Simulation summary

When the 193Ir Mössbauer spectrum of Fe2IrPd [Pmmm] is calculated with DFT (r2SCAN), the isomer shift against Ir metal (Ir) is 0.61 mm/s.
When the 193Ir Mössbauer spectrum of IrGaGe2 [Cmcm] is calculated with DFT (r2SCAN), the isomer shift against Ir metal (Ir) is -0.14 mm/s.
We ran DFT (r2SCAN) on 193Ir Mössbauer spectroscopy of Ir2Al9 [#14] and found that its isomer shift against Ir metal (Ir) is 0.70 mm/s.
When the 193Ir Mössbauer spectrum of Y2IrSi [P21/m] is calculated with DFT (r2SCAN), the isomer shift against Ir metal (Ir) is 1.66 mm/s.
When 193Ir Mössbauer spectroscopy of Ir2CuZn3 [#65] is calculated with DFT (r2SCAN), the isomer shift against Ir metal (Ir) is -1.21 mm/s.
We ran DFT (r2SCAN) on 193Ir Mössbauer spectroscopy of half-Heusler TaIrGe and found that its isomer shift against Ir metal (Ir) is 1.33 mm/s and its quadrupole splitting (Ir) is 0.00 mm/s.
When 193Ir Mössbauer spectroscopy of Ti3Ir2Ga [#123] is calculated with DFT (r2SCAN), the isomer shift against Ir metal (Ir) is 1.36 mm/s.